Computed values

Q: What does r2SCAN give for EuMgH$_4$ (Cmc2$_1$)?
A: The m$_e$* is 0.90 m_0.

Task: estimate the r2SCAN result for scheelite-type NaTcO$_4$ (I4$_1$/a).
Answer: m$_e$* 2.90 m_0

Q: What does r2SCAN give for NaBiS$_2$ (R3m)?
A: The m$_e$* is 0.25 m_0.

Task: estimate the PBEsol result for K$_3$AlF$_6$ (R-3).
Answer: m$_e$* 0.55 m_0

Q: What does r²SCAN+rVV10 give for Ba$_3$LaScS$_6$ (R-3c)?
A: The m$_e$* is 1.40 m_0.

Q: What does r2SCAN give for Cu$_2$CdSiTe$_4$ (Ama2) (sheared by +2.25% between the [100] and [010] axes) (remark: doubtful)?
A: The m$_e$* is 0.27 m_0.

Q: What does r²SCAN+rVV10 give for CeSe2S (P2_1/m, no. 11)?
A: The m$_e$* is 16.00 m_0.

Q: What does LDA give for ScGe$_3$S$_6$H$_3$ (R3m)?
A: The m$_e$* is 0.65 m_0.

Q: What does r²SCAN+rVV10 give for C$_{10}$H$_{13}$ClN$_4$O$_5$S$_2$ (P-1)?
A: The m$_e$* is 7.80 m_0.

Task: estimate the r²SCAN+rVV10 result for Cs$_4$U(SCN)$_8$ (P4/n).
Answer: m$_e$* 22.00 m_0

Task: estimate the r²SCAN+rVV10 result for K$_2$CaUS$_4$ (P2/m).
Answer: m$_e$* 3.10 m_0

Task: estimate the r2SCAN result for NdAlH$_6$ (R-3m).
Answer: m$_e$* 0.32 m_0

Q: What does r²SCAN+U give for Cs$_2$U(BO$_3$)$_2$ (R-3m)?
A: The m$_e$* is 2.70 m_0.

Task: estimate the r²SCAN+rVV10 result for C$_{18}$H$_{17}$FO$_4$ (P-1).
Answer: m$_e$* 22.00 m_0

Q: What does r2SCAN give for Ag$_2$HfAs$_2$O$_6$ (C2/m)?
A: The m$_e$* is 0.55 m_0.

Task: estimate the PBEsol+D3 result for C$_6$H$_{10}$Se$_6$ (C2) (pressurized to 6 GPa).
Answer: m$_e$* 1.07 m_0